Calculated properties

With DFT-HSE06, we obtain for a germanium-for-phosphorus substitution (GeP) in Cu3PSe4 [I-42m, No. 121] (1 out of 4) (remark: doubtful: it includes the strain energy of another functional's geometry) an energy of substitution of -0.35 eV.